First-principles data

Compound & Symmetry & Functional & Cell volume V [Å³] & Number of formula units Z & Volume per atom [Å³] \\
\hline
NiMo & P4/mmm, tetragonal & HSE06 hybrid DFT & 25.48 & 1 & 12.74 \\